When BaCu2F7 (space group C2/c) is calculated with r²SCAN, the root-mean-square displacement of fluorine atoms along a at 298 K is 0.107 Å, the √⟨u_b²⟩ of F at 298 K is 0.112 Å and the rms vibrational amplitude of fluorine in the c direction at 298 K is 0.118 Å.
We ran PET-OMat-S (machine-learned potential) on SnGe4Si7 (space group P3m1) (+1.5% biaxial strain in the (0001) plane) and found that its strain-induced change in total energy is 5.015 meV atom⁻¹ and its avg. in-plane stress (+ = tension) is 2.310 GPa.
We ran r²SCAN on Zn_i[0] in Ca2Pt4ZnSn3 (space group P-4m2) (supercell of 30 atoms) and found that its maximum change in position of a host atom is 1.710 Å.
We ran r²SCAN on Hf5GaSb3 (space group P63/mcm) and found that its main component V_zz of the EFG tensor at Ga is 5.74 ×10²¹ V/m², its asymmetry parameter η of the Ga EFG tensor is 0.00, its modulus of the gallium nuclear quadrupole coupling e²Qq/h is 23.8 MHz, its highest Ga NQR frequency is 11.9 MHz, its main component V_zz of the EFG tensor at Sb is -4.04 ×10²¹ V/m² and its asymmetry parameter η of the Sb EFG tensor is 0.79.
When SrAs (space group P-62m) (temperature: 300) is calculated with self-consistent phonons (a learned potential corrected by r2SCAN+rVV10, on DFT's structure as the potential relaxed it when warm), the static frequency of the softest supercell mode at 300 K from SCPH with an r2SCAN-corrected MLIP is 34 cm⁻¹, the static frequency of the softest cell-doubling mode at 300 K (SCPH, r2SCAN-corrected potential) is 55 cm⁻¹, the static ω(Γ) of the lowest optical branch at T = 300 K (SCPH, ML potential corrected to r2SCAN) is 88 cm⁻¹, the degree of anharmonicity at 300 K (SCPH, machine-learned potential corrected to r2SCAN+rVV10) is 0.20, the V(300 K) from SCPH with an ML potential corrected to r²SCAN is 30.89 Å³ per atom and the vibrational free energy at 300 K from SCPH with an r2SCAN-corrected potential is -41.9 meV atom⁻¹.
We ran r²SCAN on La2CuAl7 (space group P4mm) and found that its spectral extent of optical hyperbolicity is 0.00 eV and its average imaginary part of the interband relative permittivity (800–2500 nm) is 49.
We ran r²SCAN on CaLaRu6B4 (space group Pmmm) and found that its elastic modulus c44 is 64.9 GPa, its elastic modulus c55 is 108 GPa and its elastic modulus c66 is 106 GPa.
When Li8NbO6 (space group P-1) is calculated with r²SCAN, the ΔH_f is -2.2 eV atom⁻¹.